DFT results

hexagonal InZn5Ba5 (P-6m2) by r²SCAN => energy above hull 4 meV/atom, cohesive energy 2.09 eV/atom, states at Fermi level 0.67 per eV per atom, unenhanced Sommerfeld coefficient 17.4 mJ/(mol K²), density 5.32 g/cm³
rhombohedral Pt2Sc3 (R-3) by r²SCAN => energy above hull 42 meV/atom, cohesive energy 5.80 eV/atom, states at Fermi level 1.04 per eV per atom, unenhanced Sommerfeld coefficient 12.25 mJ/(mol K²), density 8.64 g/cm³, formation energy with spin-orbit coupling -1.112 eV/atom
orthorhombic HgCu2GeTe2Se2 (Fmm2) by r2SCAN+rVV10 => energy above hull 29 meV/atom, cohesive energy 3.12 eV/atom, states at Fermi level 0.03 per eV per atom, unenhanced Sommerfeld coefficient 0.64 mJ/(mol K²), density 6.62 g/cm³, formation energy with spin-orbit coupling -0.188 eV/atom
tetragonal CuPt4Sr2As3 (P-4m2) by r²SCAN => energy above hull 68 meV/atom, cohesive energy 4.67 eV/atom, states at Fermi level 0.42 per eV per atom, unenhanced Sommerfeld coefficient 9.9 mJ/(mol K²), density 10.63 g/cm³, formation energy with spin-orbit coupling -0.759 eV/atom
trigonal Sn3VSe8 (P-3m1) by PBEsol+DMFT => electronic heat capacity coefficient γ 54.26 mJ/(mol K²)
YFeCoP2 (I-4m2) by r²SCAN => energy above hull 64 meV/atom, cohesive energy 5.00 eV/atom, states at Fermi level 0.44 per eV per atom, unenhanced Sommerfeld coefficient 5.20 mJ/(mol K²), density 6.34 g/cm³
tetragonal Co2RbSe2 (I4/mmm) by PBEsol+DMFT => electronic heat capacity coefficient γ 35.090 mJ/(mol K²)
tetragonal PdRhSrSb2 (P4/nmm) by r²SCAN => energy above hull 0.0 meV/atom, cohesive energy 4.11 eV/atom, states at Fermi level 0.48 per eV per atom, unenhanced Sommerfeld coefficient 5.60 mJ/(mol K²), density 7.90 g/cm³, formation energy with spin-orbit coupling -0.819 eV/atom
monoclinic Ir8Ru3 (C2/m) by PBEsol+DMFT => electronic heat capacity coefficient γ 21.60 mJ/(mol K²)
tetragonal Pt4CoCa2Ge3 (P-4m2) by r²SCAN => energy above hull 44 meV/atom, cohesive energy 5.07 eV/atom, states at Fermi level 0.54 per eV per atom, unenhanced Sommerfeld coefficient 12.8 mJ/(mol K²), density 10.36 g/cm³, formation energy with spin-orbit coupling -0.728 eV/atom
orthorhombic RhPtCuS4 (Imma) by r²SCAN => isochoric heat capacity (50 K) 28.0 J/(mol K), isochoric heat capacity (100 K) 74.9 J/(mol K), isochoric heat capacity (200 K) 132.3 J/(mol K), isochoric heat capacity (298 K) 153.3 J/(mol K), isochoric heat capacity (600 K) 168.7 J/(mol K), isochoric heat capacity (1000 K) 172.2 J/(mol K)
hexagonal RuTiP (P-62m) by r²SCAN => isochoric heat capacity (50 K) 12.6 J/(mol K), isochoric heat capacity (100 K) 35.1 J/(mol K), isochoric heat capacity (200 K) 58.2 J/(mol K), isochoric heat capacity (298 K) 66.3 J/(mol K), isochoric heat capacity (600 K) 72.6 J/(mol K), isochoric heat capacity (1000 K) 74.1 J/(mol K)
cubic perovskite NbBaO3 (Pm-3m), at 15 GPa by r²SCAN => lowest optical phonon at the zone centre (negative if imaginary) 160.1 cm⁻¹, mean linear thermal expansion coefficient at 300 K 4.280 10⁻⁶/K, mean Grüneisen parameter at 300 K 1.263, heat capacity at constant pressure at 300 K 98.75 J/(mol K), entropy at 298.15 K 99.60 J/(mol K)
trigonal In2AuPt (P-3m1) by r²SCAN => energy above hull 0.0 meV/atom, cohesive energy 3.95 eV/atom, states at Fermi level 0.36 per eV per atom, unenhanced Sommerfeld coefficient 3.40 mJ/(mol K²), density 12.07 g/cm³, formation energy with spin-orbit coupling -0.465 eV/atom
rhombohedral Ag3CaF12 (R-3c) by r²SCAN => energy above hull 96 meV/atom, cohesive energy 2.93 eV/atom, states at Fermi level 0.79 per eV per atom, unenhanced Sommerfeld coefficient 29.6 mJ/(mol K²), density 3.70 g/cm³
orthorhombic Ga2PtSr (Cmcm) by r²SCAN => energy above hull 25 meV/atom, cohesive energy 4.10 eV/atom, states at Fermi level 0.43 per eV per atom, unenhanced Sommerfeld coefficient 4.00 mJ/(mol K²), density 8.09 g/cm³, formation energy with spin-orbit coupling -0.800 eV/atom
tetragonal SnGa3Pd4Sr2 (P-4m2) by r²SCAN => energy above hull 34 meV/atom, cohesive energy 3.92 eV/atom, states at Fermi level 0.44 per eV per atom, unenhanced Sommerfeld coefficient 10.3 mJ/(mol K²), density 7.44 g/cm³, formation energy with spin-orbit coupling -0.741 eV/atom
tetragonal Zn2Ni5As (I4/mmm) by r²SCAN => energy above hull 53 meV/atom, cohesive energy 3.80 eV/atom, states at Fermi level 0.60 per eV per atom, unenhanced Sommerfeld coefficient 11.36 mJ/(mol K²), density 9.10 g/cm³
monoclinic Au4Ag2Pd3 (C2/m) by r²SCAN => energy above hull 3 meV/atom, cohesive energy 3.65 eV/atom, states at Fermi level 0.29 per eV per atom, unenhanced Sommerfeld coefficient 6.12 mJ/(mol K²), density 14.78 g/cm³, formation energy with spin-orbit coupling -0.123 eV/atom
TlICl5 (C2/c) by r2SCAN+rVV10 => energy above hull 96 meV/atom, cohesive energy 2.06 eV/atom, states at Fermi level 0.10 per eV per atom, unenhanced Sommerfeld coefficient 1.54 mJ/(mol K²), density 4.00 g/cm³, formation energy with spin-orbit coupling -0.560 eV/atom
rhombohedral Zr3Sc5N8 (R-3m) by r²SCAN => energy above hull 3 meV/atom, cohesive energy 6.85 eV/atom, states at Fermi level 0.21 per eV per atom, unenhanced Sommerfeld coefficient 7.8 mJ/(mol K²), density 5.45 g/cm³
cubic AlZnPtRh (F-43m) by r²SCAN => energy above hull 41 meV/atom, cohesive energy 4.91 eV/atom, states at Fermi level 0.51 per eV per atom, unenhanced Sommerfeld coefficient 4.84 mJ/(mol K²), density 11.87 g/cm³, formation energy with spin-orbit coupling -0.847 eV/atom
monoclinic ThScMnO5 (C2/m) by PET-OMat, harmonic, on a structure that the potential relaxed and DFT didn't => ratio of the lowest phonon gap's upper edge to its lower (1 if there is no gap) by a learned potential 1, zero-point energy by a learned potential 61.4 meV per atom, vibrational entropy at 298 K by a learned potential 158.4 J/(mol K)
Y2Ir2In (C2/c) by r²SCAN => energy above hull 0.0 meV/atom, cohesive energy 5.83 eV/atom, states at Fermi level 0.72 per eV per atom, unenhanced Sommerfeld coefficient 8.50 mJ/(mol K²), density 10.36 g/cm³, formation energy with spin-orbit coupling -0.842 eV/atom